{"formula": "tetragonal Sc12AgAl3", "sg": "#123", "xc": "r²SCAN", "nearest-neighbour Sc–Al distance [Å]": 3.12, "distance between nearest scandium atoms [Å]": 3.12, "nearest-neighbour Sc–Ag distance [Å]": 3.13}
{"formula": "cubic Pd21Sn2P6", "sg": "#225", "xc": "r²SCAN", "ε_2^inter(3 eV)": 11, "ε_2^inter(5 eV)": 7.8}